Simulation summary

L10 PdAg (space group P4/mmm, #123) by DFT (r2SCAN) → volume 16.0 Å3/atom
SrPdAu4In (space group I-4m2, #119) by DFT (r2SCAN) → DOS at the Fermi level (SOC included) 0.45 per eV per atom
Hf4ZnSnC2 (space group P-6m2) by DFT (r2SCAN) → nearest-neighbour Hf–C distance 2.27 Å, nearest-neighbour Hf–Zn distance 2.96 Å, nearest-neighbour Hf–Sn distance 3.07 Å
HfRuSn (space group P-62m) by DFT (r2SCAN) → product of resistivity and electron mean free path along the least favourable axis 82.1 ×10⁻¹⁶ Ω m²
Li4PbTiO6 (space group C2, #5) by r2SCAN shifted to the HSE06 gap → static refractive index n(0) 2.08, optical dielectric constant 4.31, index of refraction n for 589 nm light 2.15, optical anisotropy Δn in the long-wavelength limit 0.130, double refraction for 589 nm light 0.155, Abbe value 19
Sc2Mo3Si4 (space group Pnma, #62) by r2SCAN + spin-orbit coupling (remark: The undoped crystal's own electrons and holes change the coefficient by 10 μV/K or more up to 10²¹ per cm³ at 300 K, up to 10²¹ at 600 K and up to 10²¹ at 900 K, and the second set's often at heavier doping and lower temperature too. Those values, of which some even have their sign reversed, hang on the overlap, and on giving electrons and holes the same relaxation time. HSE06 gives these bands no gap) → intrinsic σ/τ along c at 300 K 8.4 ×10¹⁸ per Ω m s, intrinsic σ/τ along c at 600 K 11 ×10¹⁸ per Ω m s, intrinsic σ/τ along c at 900 K 14 ×10¹⁸ per Ω m s
CuFe2O4 (space group Imma, #74) by r2SCAN+U → mass density 5.33 g cm⁻³, decomposition energy ΔEd (compound minus competing phases) 55 meV/atom; vs lab value: CuFe2O4 (tetragonal spinel, I41/amd): density 5.38 g/cm³
Zr5TiIn4 (space group P4/mmm, #123) by DFT (r2SCAN) → E_f -0.33 eV atom⁻¹